antiperovskite Sr3BiN, start: r²SCAN, carriers: holes; G₀W₀@r²SCAN; G0W0 hole effective mass along the lightest direction 0.20 m₀; G0W0 hole effective mass along the heaviest direction 0.20 m₀; DOS mass of holes mdh from G0W0 quasiparticle bands 0.30 m₀; assured m*_DOS,h (G₀W₀) 0.30 m₀; hole Fermi-surface complexity factor from one-shot GW 1.8; assured Fermi surface complexity factor for holes from G0W0 1.8